Computed values

tetragonal C2 Si1 Zr1 [P-4m2] was studied in r2SCAN, where its formation enthalpy equals -0.1 eV atom⁻¹.